Computed values

r²SCAN+U run on Y2CuFeO6 [P21/c] finished: band gap pressure coefficient = 3.9 meV/GPa, calculated band gap volume deformation potential = -0.73 eV, calculated dE_g^dir/d ln V = -0.76 eV, logarithmic derivative of the magnetic moment with respect to volume = 0.18, modulus of hydrostatic compression = 190 GPa
HSE06 hybrid DFT run on SeS [P1], (001) slab, top layer half a plane of Se, then S, S, Se and Se, from the bulk band edges finished: valence band maximum below the vacuum level = 5.61 eV
r2SCAN meta-GGA run on Rb3AgP2O8 [P-1] finished: hull distance = 0.0 meV/atom, E_coh per atom = 4.50 eV atom⁻¹, D_calc = 3.66 g cm⁻³
r²SCAN+U run on CaPu2B10O19 [C2] finished: hull distance = 0.0 meV/atom, D_calc = 4.82 g cm⁻³
r2SCAN meta-GGA run on Ca2MgP2 [Cmc21], at 300 K finished: κL ∥ a (within one 100 nm grain) = 3.5 W/(m·K), lattice contribution to the thermal conductivity along b within one grain of size 100 nm = 1.9 W/(m·K), lattice contribution to the thermal conductivity along c within one grain of size 100 nm = 2.7 W/(m·K)
r2SCAN meta-GGA run on LiInS2 [Pna21] finished: square of the largest thickness-shear coupling factor k = 4.2 %, max. e31,f (clamped film) = 0.33 C/m², maximum energy harvesting figure of merit = 1.5 GPa
r²SCAN with HSE06 band edges run on film of Er3Si5 on AlGaN2 (0001) (remark: this method failed its lab check; 4f levels left out) finished: φBn = 1.29 eV, φBp = 2.89 eV
r2SCAN meta-GGA run on WTl2O6 [P-1] (remark: no self-trapped carrier was found) finished: energy gain on self-trapping of an excess electron = 0.00 eV
HSE06 hybrid DFT run on CrPO4·H2O [C2/c] finished: calculated bandgap energy = 4.03 eV
HSE06+SOC run on TiBaOF4 [Pbcm], electrons as charge carriers finished: (S²σ/τ)_max at room temperature = 13 ×10¹⁰ W/(m K² s), (S²σ/τ)_max at T = 600 K = 14 ×10¹⁰ W/(m K² s), (S²σ/τ)_max at T = 900 K = 13 ×10¹⁰ W/(m K² s)
r²SCAN+rVV10 run on SnHgCu2Se3S [Cm] finished: E_f = -0.34 eV atom⁻¹
r²SCAN with HSE06 band edges run on Zn3CaO4 [Cm], native oxygen interstitial (O_i) (remark: further charges may be stable) finished: ZPL energy for electron capture by the +1 charge state = 2.09 eV, relaxation energy E_rel (electron capture, initial charge +1) = 1.03 eV, mean phonon energy ħω for electron capture at q = +1 = 88 meV, lower limit of the Huang-Rhys parameter for electron capture at q = +1 = 11.7, emission maximum assuming radiative electron capture by a center of charge +1 = 1.06 eV